Calculated properties

[r2SCAN+D3] alpha-GaF₃: volume of the conventional unit cell (hexagonal axes) = 271.7 Å³, number of formula units Z = 6
[DFT (r2SCAN)] B20 MnSi (P2₁3): volume of the conventional unit cell = 94.59 Å³, number of atoms in the cell = 8, volume per atom = 11.82 Å³
[DFT (r2SCAN)] trigonal Pd₄Cu₃Ga₂ (P3̄m1): volume of the conventional unit cell = 121.4 Å³, number of atoms in the cell = 9, volume per atom = 13.49 Å³
[MACE-MPA-0 (machine-learned potential)] InNbO4 (Cmmm): volume of the conventional unit cell (12 atoms) = 155.6 Å³, volume per atom = 12.96 Å³
[MACE-MPA-0 (machine-learned potential)] tetragonal LaFePtSn₂ (I4̄m2): volume of the conventional unit cell = 225.6 Å³, number of atoms in the cell = 10
[r2SCAN-L] HgCd7S6Se2 (P3m1): volume of the conventional unit cell = 426.3 Å³, number of atoms in the cell = 16, volume per atom = 26.64 Å³
[r2SCAN+U+rVV10] monoclinic RbFeCl₃ (C2/c): volume of the conventional unit cell = 504.4 Å³, number of formula units Z = 4
[DFT (r2SCAN)] U3Rh4Ge4 (Immm): volume of the conventional unit cell (Z = 2) = 415.8 Å³
[DFT (PBEsol)] rhombohedral ZnAl₂C (R3̄m): volume of the conventional unit cell (hexagonal axes, Z = 3) = 173.8 Å³
[DFT (r2SCAN)] LiPbNpO5 (C2/c): volume of the conventional unit cell (32 atoms) = 491.8 Å³
[BEEF-vdW] tetragonal YAgS₂ (P4̄2₁m): volume of the conventional unit cell = 179.0 Å³, number of atoms in the cell = 8
[SCAN0] tetragonal Zn₂SnSiAs₄ (I4̄): volume of the conventional unit cell = 366.0 Å³, number of formula units Z = 2, volume per atom = 22.88 Å³
[DFT (PBE)] orthorhombic Fe₂TiO₅ (Cmc2₁): volume of the conventional unit cell = 373.7 Å³, number of formula units Z = 4
[DFT (r2SCAN)] MgZnGeSe3S (P1): volume of the conventional unit cell (7 atoms) = 170.0 Å³, volume per atom = 24.29 Å³
[PBE+D3] α-SnCN₂H₅I₃ (Amm2): volume of the conventional unit cell (24 atoms) = 503.6 Å³
[DFT (PBEsol)] orthorhombic Co₃Ni₃Pd₂ (Pmmm): volume of the conventional unit cell = 92.59 Å³, number of atoms in the cell = 8